Simulation summary

[r²SCAN] KIr(PO4)2 (space group C2/m): distance to the next valence band of its spin = 0.10 eV
[r2SCAN+rVV10] Bi3K3PuS8 (space group R-3m): distance to the next valence band of its spin = 0.00 eV
[r²SCAN] V3Al (space group Fm-3m): distance to the next valence band of its spin = 0.41 eV
[r2SCAN+U] Ba3CrTa2O9 (space group C2/m): distance to the next valence band of its spin = 0.98 eV
[r²SCAN] AmCsO8S2 (space group P-3): distance to the next valence band of its spin = 0.00 eV
[r2SCAN+U] O6Sr2VW (space group Fm-3m): distance to the next valence band of its spin = 0.23 eV
[r2SCAN+U] BiNiAtO6 (space group P-31c): distance to the next valence band of its spin = 0.34 eV
[r²SCAN] CsFeLiS2 (space group Cmme): distance to the next valence band of its spin = 0.01 eV
[r²SCAN] O12PuSb4 (space group Im-3): distance to the next valence band of its spin = 0.00 eV, distance to the valence top of the other spin = 0.14 eV
[r2SCAN+U] FeLaMnO6Sr (space group Pmma): distance to the next valence band of its spin = 0.04 eV
[r²SCAN] MnO6PaTl (space group P312): distance to the next valence band of its spin = 0.04 eV
[r2SCAN+U+rVV10] Br2Cl2CuFe (space group P1): distance to the next valence band of its spin = 0.01 eV
[r²SCAN] Ba2Ti3Ir4O18 (space group P21/c): distance to the next valence band of its spin = 0.00 eV
[r²SCAN] Fr2TlCuF6 (space group Fm-3m): distance to the next valence band of its spin = 0.84 eV
[r2SCAN+U] CoNbO6Ra2 (space group I4/mmm): distance to the next valence band of its spin = 0.00 eV
[r²SCAN] GeO6PdTe (space group P-31c): distance to the next valence band of its spin = 0.00 eV
[r²SCAN] F6PdRhTl (space group P312): distance to the next valence band of its spin = 0.05 eV
[r²SCAN] Fr2NaCuF6 (space group Fm-3m): distance to the next valence band of its spin = 0.00 eV
[r²SCAN] Am2O5Ra3Te (space group Pmmm): distance to the next valence band of its spin = 0.00 eV
[r2SCAN+rVV10] BaBr8Na2Np (space group P2/m): distance to the next valence band of its spin = 0.11 eV
[r²SCAN] Cu2GdNdO2S2 (space group P4mm): distance to the next valence band of its spin = 0.00 eV
[r2SCAN+rVV10] MnSr2Te3 (space group Pnma): distance to the next valence band of its spin = 0.00 eV
[r²SCAN] AgCuF3 (space group C2/m): distance to the next valence band of its spin = 0.01 eV
[r2SCAN+rVV10] TlCoUSe3 (space group Cmcm): distance to the next valence band of its spin = 0.00 eV